Task: estimate the r2SCAN result for Pt5Cu2Ge [Cmmm, #65].
Answer: unit cell volume (16 atoms) 228.6 Å³

Q: What does optB88-vdW give for half-Heusler ScAuSn [F-43m]?
A: The volume of the conventional unit cell (12 atoms) is 277.1 Å³.

Q: What does SevenNet-l3i5+D3(BJ) (machine-learned potential) give for Ba2Sr4TiO8 [I4/mmm, #139]?
A: The conventional cell volume is 546.1 Å³ and the number of atoms in the cell is 30.

Task: estimate the LDA result for ilmenite-type ZnTiO3.
Answer: cell volume V (hexagonal axes, Z = 6) 297.6 Å³ and volume per atom 9.920 Å³